Computed values

Ni2SeS (Cmm2) by r2SCAN → unscreened Drude plasma frequency ħω_p 3.55 eV, minimum Drude plasma frequency over polarization directions 3.42 eV, lowest plasmon energy ħω_pl 3.43 eV, optical transparency window width ΔE above the plasmon 0.00 eV, plasmonic figure of merit −ε′/ε″ at 633 nm 0.68, α_s (opaque sample) 41 %
Pa₂CH₂ (P3̄m1) by r2SCAN → unscreened Drude plasma frequency ħω_p 2.64 eV, minimum Drude plasma frequency over polarization directions 2.59 eV, lowest plasmon energy ħω_pl 16.78 eV, α_s (opaque sample) 52 %, visible light transmittance of a 10 nm film 39 %, hyperbolic window width 0.00 eV
BaZn₂Ge₂ (I4/mmm) by r2SCAN → unscreened Drude plasma frequency ħω_p 3.42 eV, minimum Drude plasma frequency over polarization directions 2.69 eV, lowest plasmon energy ħω_pl 12.73 eV, α_s (opaque sample) 47 %, visible light transmittance of a 10 nm film 20 %, hyperbolic window width 0.00 eV
Mg₂Cu₄Au₃ (C2/m) by r2SCAN → unscreened Drude plasma frequency ħω_p 7.29 eV, minimum Drude plasma frequency over polarization directions 6.59 eV, plasmonic figure of merit −ε′/ε″ at 633 nm 2.3, α_s (opaque sample) 22 %, visible light transmittance of a 10 nm film 44 %, hyperbolic window width 0.00 eV
BaCoSi2 (Pmmn) by r2SCAN → unscreened Drude plasma frequency ħω_p 3.60 eV, minimum Drude plasma frequency over polarization directions 1.11 eV, lowest plasmon energy ħω_pl 12.57 eV, plasmonic figure of merit −ε′/ε″ at 633 nm 0.14, α_s (opaque sample) 50 %
La₄GaTeS₂ (P2/m) by r2SCAN+rVV10 → unscreened Drude plasma frequency ħω_p 2.68 eV, minimum Drude plasma frequency over polarization directions 2.38 eV, lowest plasmon energy ħω_pl 11.11 eV, plasmonic figure of merit −ε′/ε″ at 633 nm 0.02, α_s (opaque sample) 56 %, visible light transmittance of a 10 nm film 56 %
PtIn₂Bi₂Se₂ (C2/m) by r2SCAN+rVV10 → unscreened Drude plasma frequency ħω_p 3.26 eV, minimum Drude plasma frequency over polarization directions 2.26 eV, lowest plasmon energy ħω_pl 15.09 eV, α_s (opaque sample) 53 %, visible light transmittance of a 10 nm film 23 %, hyperbolic window width 0.00 eV
Sc₆Zn₅Ge (Cmmm) by r2SCAN → unscreened Drude plasma frequency ħω_p 2.96 eV, minimum Drude plasma frequency over polarization directions 2.62 eV, lowest plasmon energy ħω_pl 14.02 eV, α_s (opaque sample) 48 %, visible light transmittance of a 10 nm film 25 %, hyperbolic window width 0.00 eV
EuMg2Si2 (I4/mmm) by r2SCAN → unscreened Drude plasma frequency ħω_p 3.23 eV, minimum Drude plasma frequency over polarization directions 2.95 eV, lowest plasmon energy ħω_pl 13.42 eV, α_s (opaque sample) 53 %, visible light transmittance of a 10 nm film 27 %, hyperbolic window width 0.00 eV
ZrFe₄Ag (F4̄3m) by r2SCAN → unscreened Drude plasma frequency ħω_p 3.18 eV, lowest plasmon energy ħω_pl 13.15 eV, plasmonic figure of merit −ε′/ε″ at 633 nm 0.23, α_s (opaque sample) 38 %, visible light transmittance of a 10 nm film 22 %, mean ε2 over 800–2500 nm (interband only, no Drude term) 56
La₃InAl₂ (P3̄m1) by r2SCAN → unscreened Drude plasma frequency ħω_p 3.02 eV, minimum Drude plasma frequency over polarization directions 2.73 eV, lowest plasmon energy ħω_pl 11.81 eV, plasmonic figure of merit −ε′/ε″ at 633 nm 0.17, α_s (opaque sample) 38 %, visible light transmittance of a 10 nm film 18 %
SrCrC (P4/nmm) by r2SCAN+rVV10 → unscreened Drude plasma frequency ħω_p 2.17 eV, minimum Drude plasma frequency over polarization directions 0.68 eV, lowest plasmon energy ħω_pl 10.89 eV, α_s (opaque sample) 59 %, visible light transmittance of a 10 nm film 52 %, hyperbolic window width 0.00 eV
Hf2Zr3Rh3 (Immm) by r2SCAN → unscreened Drude plasma frequency ħω_p 3.95 eV, minimum Drude plasma frequency over polarization directions 2.75 eV, lowest plasmon energy ħω_pl 12.61 eV, plasmonic figure of merit −ε′/ε″ at 633 nm 0.33, α_s (opaque sample) 38 %, visible light transmittance of a 10 nm film 26 %
BaCu₈Zn₄ (I4/mmm) by r2SCAN → unscreened Drude plasma frequency ħω_p 5.45 eV, minimum Drude plasma frequency over polarization directions 5.28 eV, lowest plasmon energy ħω_pl 11.04 eV, plasmonic figure of merit −ε′/ε″ at 633 nm 1.2, α_s (opaque sample) 28 %, visible light transmittance of a 10 nm film 33 %
La₂Pd₃CuSn₄ (P4̄m2) by r2SCAN → unscreened Drude plasma frequency ħω_p 4.80 eV, minimum Drude plasma frequency over polarization directions 4.00 eV, lowest plasmon energy ħω_pl 12.49 eV, plasmonic figure of merit −ε′/ε″ at 633 nm 0.28, α_s (opaque sample) 43 %, visible light transmittance of a 10 nm film 37 %
Sc₃Pd₄Ge₄ (Immm) by r2SCAN → unscreened Drude plasma frequency ħω_p 2.98 eV, minimum Drude plasma frequency over polarization directions 2.34 eV, lowest plasmon energy ħω_pl 16.20 eV, α_s (opaque sample) 49 %, visible light transmittance of a 10 nm film 23 %, hyperbolic window width 0.00 eV